Calculated properties

A-site-ordered perovskite SmCu3Fe4O12; r2SCAN+U; average on-site force constant of Sm: 146 N/m; average on-site force constant of Cu: 358 N/m; average on-site force constant of Fe: 237 N/m; average on-site force constant of O: 204 N/m
LiAg$_{3}$O$_{2}$ (Ibam); DFT-r2SCAN; average on-site force constant of Li: 56 N/m; average on-site force constant of Ag: 127 N/m; average on-site force constant of O: 144 N/m
double perovskite LiLa$_{2}$ReO$_{6}$; DFT-r2SCAN; average on-site force constant of Li: 47 N/m; average on-site force constant of La: 167 N/m; average on-site force constant of Re: 582 N/m; average on-site force constant of O: 171 N/m
Ba$_{2}$LaSbO$_{6}$ (C2/m); DFT-r2SCAN; average on-site force constant of Ba: 83 N/m; average on-site force constant of La: 234 N/m; average on-site force constant of Sb: 561 N/m; average on-site force constant of O: 159 N/m
Mg2CdTe3 (Cc); r2SCAN+rVV10; average on-site force constant of Mg: 81 N/m; average on-site force constant of Cd: 76 N/m; average on-site force constant of Te: 98 N/m
Ca$_{2}$N$_{2}$F (C2/c); DFT-r2SCAN; average on-site force constant of Ca: 136 N/m; average on-site force constant of N: 278 N/m; average on-site force constant of F: 64 N/m
CaVO2 (R-3m); r2SCAN+U; average on-site force constant of Ca: 179 N/m; average on-site force constant of V: 198 N/m; average on-site force constant of O: 163 N/m
Sm$_{2}$Be$_{2}$GeO$_{7}$ (P$\bar{4}$2$_{1}$m); DFT-r2SCAN; average on-site force constant of Sm: 226 N/m; average on-site force constant of Be: 267 N/m; average on-site force constant of Ge: 623 N/m; average on-site force constant of O: 256 N/m
Si$_{2}$Te (Cmcm); r2SCAN+rVV10; average on-site force constant of Si: 203 N/m; average on-site force constant of Te: 113 N/m
MnCrF4 (P21/c); r2SCAN+U; average on-site force constant of Mn: 160 N/m; average on-site force constant of Cr: 233 N/m; average on-site force constant of F: 102 N/m
Gd3MnAlS7 (P63); DFT-r2SCAN; average on-site force constant of Gd: 114 N/m; average on-site force constant of Mn: 82 N/m; average on-site force constant of Al: 216 N/m; average on-site force constant of S: 120 N/m
ScSbSe$_{3}$ (P2$_{1}$/m); r2SCAN+rVV10; average on-site force constant of Sc: 109 N/m; average on-site force constant of Sb: 117 N/m; average on-site force constant of Se: 92 N/m
CsNdS$_{2}$ (R$\bar{3}$m); r2SCAN+rVV10; average on-site force constant of Cs: 34 N/m; average on-site force constant of Nd: 125 N/m; average on-site force constant of S: 84 N/m
Y$_{3}$AgSiS$_{7}$ (P6$_{3}$); DFT-r2SCAN; average on-site force constant of Ag: 118 N/m; average on-site force constant of Y: 101 N/m; average on-site force constant of Si: 306 N/m; average on-site force constant of S: 135 N/m
MnHfSe$_{4}$ (P2/m); r2SCAN+rVV10; average on-site force constant of Mn: 144 N/m; average on-site force constant of Hf: 141 N/m; average on-site force constant of Se: 113 N/m
RbCd(NO$_{2}$)$_{3}$ (R3); DFT-r2SCAN; average on-site force constant of Rb: 26 N/m; average on-site force constant of Cd: 111 N/m; average on-site force constant of N: 653 N/m; average on-site force constant of O: 360 N/m